Computed values

Ta₄W₃Rh (Pmmm) by r²SCAN → zz component of the Rh electric-field-gradient tensor in its principal axis system 7.59 ×10²¹ V/m², asymmetry parameter η of the Rh EFG tensor 0.27